Crystal & Space group & Functional & Convex hull distance ΔE$_{hull}$ [meV per atom] & Crystal binding energy relative to isolated atoms [eV/atom] & Total density of states (TDOS) at E$_F$ [per eV per atom] & Band-structure Sommerfeld coefficient γ$_{band}$ [mJ/(mol K²)] & Crystal density [g/cm³] \\
\hline
BaRhZnIn2 & P4/mmm & r²SCAN & 104 & 3.22 & 0.67 & 7.90 & 6.78 \\